Computed values

[HSE06] RbLiZn3O4 in Cm: unit cell volume (Z = 2) = 229.7 Å³
[SG4] NbVB2 in Pmc21: volume of the conventional unit cell = 81.02 Å³, number of atoms in the cell = 8, volume per atom = 10.13 Å³